[r2SCAN] rhombohedral Mg2Sc3CrS8 [R-3m], T = 600 K: median heat-carrier MFP = 57 nm, thermal-conductivity-weighted median phonon group velocity = 3.3 km/s, median phonon lifetime (heat-carrying modes) = 14 ps
[r2SCAN] 21R-SiC [R3m], T = 300 K: median heat-carrier MFP = 580 nm, thermal-conductivity-weighted median phonon group velocity = 7.2 km/s, median phonon lifetime (heat-carrying modes) = 82 ps
[r²SCAN+rVV10] CsBaPS4 [Pnma], at 300 K: median heat-carrier MFP = 13 nm, thermal-conductivity-weighted median phonon group velocity = 1.6 km/s, median phonon lifetime (heat-carrying modes) = 8.3 ps
[r2SCAN] orthorhombic Lu(SeO3)Cl [Pnma], T = 600 K: median heat-carrier MFP = 8.7 nm, thermal-conductivity-weighted median phonon group velocity = 2.2 km/s, median phonon lifetime (heat-carrying modes) = 3.2 ps
[r²SCAN+rVV10] 2H-WS2, T = 600 K: median heat-carrier MFP = 170 nm, thermal-conductivity-weighted median phonon group velocity = 2.9 km/s, median phonon lifetime (heat-carrying modes) = 33 ps
[r2SCAN] FeB-type ZrGe, T = 600 K: median heat-carrier MFP = 15 nm, thermal-conductivity-weighted median phonon group velocity = 2.6 km/s, median phonon lifetime (heat-carrying modes) = 5.6 ps
[r²SCAN+rVV10] PtGeO4 [C2/m], at 300 K: median heat-carrier MFP = 120 nm, thermal-conductivity-weighted median phonon group velocity = 4.1 km/s, median phonon lifetime (heat-carrying modes) = 30 ps
[r2SCAN] orthorhombic GaAl4P5 [Imm2], T = 300 K: median heat-carrier MFP = 320 nm, thermal-conductivity-weighted median phonon group velocity = 3.8 km/s, median phonon lifetime (heat-carrying modes) = 80 ps
[r2SCAN] orthorhombic perovskite SmScO3, T = 600 K: median heat-carrier MFP = 24 nm, thermal-conductivity-weighted median phonon group velocity = 3.2 km/s, median phonon lifetime (heat-carrying modes) = 5.8 ps
[r2SCAN] monoclinic Ca2CuRh3O8 [Cm], T = 300 K: median heat-carrier MFP = 68 nm, thermal-conductivity-weighted median phonon group velocity = 2.9 km/s, median phonon lifetime (heat-carrying modes) = 18 ps
[r2SCAN] triclinic PdP3O9 [P-1], T = 300 K: median heat-carrier MFP = 35 nm, thermal-conductivity-weighted median phonon group velocity = 2.8 km/s, median phonon lifetime (heat-carrying modes) = 11 ps
[r²SCAN+rVV10] hexagonal WTe2 [P-6m2], T = 600 K: median heat-carrier MFP = 71 nm, thermal-conductivity-weighted median phonon group velocity = 2.2 km/s, median phonon lifetime (heat-carrying modes) = 29 ps
[r²SCAN+rVV10] monoclinic Zn2TeSe [Cm], T = 300 K: median heat-carrier MFP = 110 nm, thermal-conductivity-weighted median phonon group velocity = 2.1 km/s, median phonon lifetime (heat-carrying modes) = 52 ps
[r2SCAN] monoclinic SrCu2(TeO3)2Cl2 [P21], T = 300 K: median heat-carrier MFP = 24 nm, thermal-conductivity-weighted median phonon group velocity = 2.1 km/s, median phonon lifetime (heat-carrying modes) = 11 ps
[r2SCAN] spinel MnSc2S4, T = 600 K: median heat-carrier MFP = 53 nm, thermal-conductivity-weighted median phonon group velocity = 3.0 km/s, median phonon lifetime (heat-carrying modes) = 13 ps
[r2SCAN] hexagonal RbCr3S3 [P63/m], T = 600 K: median heat-carrier MFP = 5.5 nm, thermal-conductivity-weighted median phonon group velocity = 2.0 km/s, median phonon lifetime (heat-carrying modes) = 1.8 ps
[r2SCAN] tetragonal CuO [I4/m], T = 300 K: median heat-carrier MFP = 110 nm, thermal-conductivity-weighted median phonon group velocity = 2.9 km/s, median phonon lifetime (heat-carrying modes) = 28 ps
[r²SCAN+rVV10] tetragonal CsGdTe4 [P4/nbm], T = 300 K: median heat-carrier MFP = 23 nm, thermal-conductivity-weighted median phonon group velocity = 1.7 km/s, median phonon lifetime (heat-carrying modes) = 11 ps
[r2SCAN] CaSiO3-walstromite, T = 300 K: median heat-carrier MFP = 19 nm, thermal-conductivity-weighted median phonon group velocity = 3.3 km/s, median phonon lifetime (heat-carrying modes) = 4.8 ps
[r²SCAN+rVV10] NbOCl3 [P-421m], at 300 K: median heat-carrier MFP = 9.7 nm, thermal-conductivity-weighted median phonon group velocity = 4.9 km/s, median phonon lifetime (heat-carrying modes) = 1.1 ps
[r²SCAN+rVV10] orthorhombic YCuMnTe3 [Cmcm], T = 300 K: median heat-carrier MFP = 24 nm, thermal-conductivity-weighted median phonon group velocity = 1.7 km/s, median phonon lifetime (heat-carrying modes) = 13 ps
[r2SCAN] SnGeO4 [Cmmm], at 300 K: median heat-carrier MFP = 69 nm, thermal-conductivity-weighted median phonon group velocity = 4.3 km/s, median phonon lifetime (heat-carrying modes) = 14 ps
[r2SCAN] Ba3LaRuIrO9 [P63mc], at 300 K: median heat-carrier MFP = 2.8 nm, thermal-conductivity-weighted median phonon group velocity = 1.8 km/s, median phonon lifetime (heat-carrying modes) = 1.6 ps
[r²SCAN+rVV10] SrCaSeS [R3m], at 300 K: median heat-carrier MFP = 34 nm, thermal-conductivity-weighted median phonon group velocity = 2.4 km/s, median phonon lifetime (heat-carrying modes) = 12 ps
[r²SCAN+U] rhombohedral Sr6YCr(BO3)6 [R-3], T = 600 K: median heat-carrier MFP = 11 nm, thermal-conductivity-weighted median phonon group velocity = 3.0 km/s, median phonon lifetime (heat-carrying modes) = 2.7 ps
[r²SCAN+U] orthorhombic MnGaAlO4 [Cmcm], T = 300 K: median heat-carrier MFP = 41 nm, thermal-conductivity-weighted median phonon group velocity = 3.6 km/s, median phonon lifetime (heat-carrying modes) = 9.2 ps
[r2SCAN] PX-phase PbTiO3, T = 300 K: median heat-carrier MFP = 4.3 nm, thermal-conductivity-weighted median phonon group velocity = 1.8 km/s, median phonon lifetime (heat-carrying modes) = 3.1 ps
[r²SCAN+U] rhombohedral Co5AlO8 [R-3m], T = 300 K: median heat-carrier MFP = 180 nm, thermal-conductivity-weighted median phonon group velocity = 4.1 km/s, median phonon lifetime (heat-carrying modes) = 37 ps
[r2SCAN] Ca2ScTaO6 [P21/c], at 600 K: median heat-carrier MFP = 15 nm, thermal-conductivity-weighted median phonon group velocity = 3.5 km/s, median phonon lifetime (heat-carrying modes) = 3.4 ps
[r2SCAN] monoclinic Sr8RhSi2O14 [C2], T = 300 K: median heat-carrier MFP = 3.0 nm, thermal-conductivity-weighted median phonon group velocity = 2.3 km/s, median phonon lifetime (heat-carrying modes) = 1.6 ps
[r²SCAN+rVV10] cubic Sn3As4 [P-43m], T = 600 K: median heat-carrier MFP = 29 nm, thermal-conductivity-weighted median phonon group velocity = 1.7 km/s, median phonon lifetime (heat-carrying modes) = 18 ps
[r2SCAN] CdO [I4/mcm], at 300 K: median heat-carrier MFP = 66 nm, thermal-conductivity-weighted median phonon group velocity = 2.2 km/s, median phonon lifetime (heat-carrying modes) = 23 ps